{"formula": "Ba₂ZrNbO₆", "sg": "P4/mmm", "xc": "SevenNet-l3i5 (machine-learned potential)", "cell volume [Å³]": 148.9, "number of formula units Z": 1}
{"formula": "SrCa", "sg": "Pmma", "xc": "DFT (LDA)", "volume of the conventional unit cell (4 atoms) [Å³]": 168.1}
{"formula": "h-BN", "xc": "rev-vdW-DF2", "volume of the conventional unit cell (Z = 2) [Å³]": 35.72}
{"formula": "Ba₂BiInSe₅", "sg": "Cmc2₁", "xc": "revPBE+D3", "cell volume V (36 atoms) [Å³]": 1066}
{"formula": "SrBeSbH", "sg": "P3m1", "xc": "r2SCAN-L", "conventional cell volume (4 atoms) [Å³]": 76.27}
{"formula": "HfNb2Se6", "sg": "P-31m", "xc": "vdW-DF-cx", "conventional cell volume [Å³]": 197.6, "number of formula units Z": 1}
{"formula": "C₁₂H₁₂N₂O₆", "sg": "P1̄", "xc": "r2SCAN+rVV10", "cell volume V (Z = 1) [Å³]": 287.4}
{"formula": "BaPb₂Hf₃O₉", "sg": "Cmmm", "xc": "hybrid DFT (HSE06)", "unit cell volume [Å³]": 422.3, "number of formula units Z": 2}
{"formula": "Ag₄LiZn₃", "sg": "Im3̄m", "xc": "PET-OMat-S (machine-learned potential)", "volume of the unit cell (16 atoms) [Å³]": 255.9}
{"formula": "K₂CrReO₆", "sg": "P6₃mc", "xc": "r2SCAN+U", "unit cell volume (20 atoms) [Å³]": 261.0, "volume per atom [Å³]": 13.05}
{"formula": "α-AlO(OH)", "xc": "r2SCAN+D4", "unit cell volume (Z = 4) [Å³]": 116.6, "volume per atom [Å³]": 7.290}
{"formula": "NaBiS₂", "sg": "C2/c", "xc": "r2SCAN+rVV10", "volume of the unit cell (48 atoms) [Å³]": 1127}